InSeS [P2_1/c] (300 K) was studied in r²SCAN+rVV10, where its median free path (heat carriers) equals 32 nm, its median speed (heat carriers) equals 1.7 km/s and its median lifetime (heat carriers) equals 17 ps. Within r²SCAN, Nb2RuB2 [P4/mnc] is found to have a quadrupole coupling size (Ru) of 29.1 MHz, a highest NQR line (Ru) of 8.74 MHz, a field gradient Vzz (B) of -0.30 ×10²¹ V/m², a field gradient's asymmetry (B) of 0.14, a quadrupole coupling size (B) of 0.290 MHz and a highest NQR line (B) of 0.146 MHz.